DFT (r2SCAN) run on MgMnPa2O8 (#5) finished: formation energy from the elements = -3.22 eV atom⁻¹
r2SCAN+rVV10 run on Sr3B2S6 (C2/c) finished: formation energy from the elements = -1.63 eV atom⁻¹
DFT (r2SCAN) run on Ca2LaGeS4Cl3 (Cmc21) finished: formation energy from the elements = -2.06 eV atom⁻¹
hybrid DFT (HSE06) run on TiIr4Ge3 (#139) finished: formation energy from the elements = -0.32 eV atom⁻¹
DFT (r2SCAN) run on YbPdIn (P-62m) finished: formation energy from the elements = -0.83 eV atom⁻¹
DFT (LDA) run on Y2Ga (#139) finished: formation energy from the elements = -0.42 eV atom⁻¹
r2SCAN+U run on KNiFe(PO4)2 (#14) finished: formation energy from the elements = -2.24 eV atom⁻¹
SCAN run on TiTaGaC (#164) (remark: doubtful: it includes the strain energy of another functional's geometry) finished: formation energy from the elements = -0.73 eV atom⁻¹
PET-OMAD-S (machine-learned potential) run on chalcopyrite copper indium selenide finished: formation energy from the elements = -0.40 eV atom⁻¹; vs experiment: formation enthalpy = -200 kJ/mol
DFT (r2SCAN) run on Rb2PmPuO6 (#225) finished: formation energy from the elements = -2.68 eV atom⁻¹
DFT (r2SCAN) run on Ta5Ga2Si (#140) finished: formation energy from the elements = -0.44 eV atom⁻¹
r2SCAN+SOC run on ordered Ga2P0.5Sb0.5Bi (#160) finished: formation energy from the elements = -0.10 eV atom⁻¹
DFT (LDA) run on ordered KCaP0.5As0.5 (#99) (remark: doubtful: it includes the strain energy of another functional's geometry) finished: formation energy from the elements = -0.86 eV atom⁻¹
r2SCAN, corrected for spin-orbit coupling run on ZrPt (#63) finished: formation energy from the elements = -1.20 eV atom⁻¹; vs experiment: formation enthalpy = -190 kJ/mol
DFT (r2SCAN) run on NbSiP (P4/nmm) finished: formation energy from the elements = -0.72 eV atom⁻¹
rev-vdW-DF2 run on ordered Sn0.5Ge0.5SeS (#1) finished: formation energy from the elements = -0.31 eV atom⁻¹
MACE-MPA-0 (machine-learned potential) run on Nb2Co2GaAs (#122) finished: formation energy from the elements = -0.35 eV atom⁻¹
DFT (r2SCAN) run on Er2Mo3O10(SeO3)2·H2O (P21/m) finished: formation energy from the elements = -2.10 eV atom⁻¹
hybrid DFT (HSE06) run on HfCuP (P-6m2) finished: formation energy from the elements = -0.80 eV atom⁻¹
r2SCAN+rVV10 run on Pt5Ge (#164) finished: formation energy from the elements = -0.15 eV atom⁻¹
r2SCAN+U run on K2Ni(H2P2O7)2·2H2O (#2) finished: formation energy from the elements = -1.92 eV atom⁻¹
DFT (r2SCAN) run on YMnGe (P4/nmm) finished: formation energy from the elements = -0.72 eV atom⁻¹
DFT (r2SCAN) run on Ti8GeSi7 (Pm) finished: formation energy from the elements = -0.77 eV atom⁻¹
DFT (r2SCAN) run on ordered In0.75Al0.25As0.5Sb0.5 (#156) finished: formation energy from the elements = -0.29 eV atom⁻¹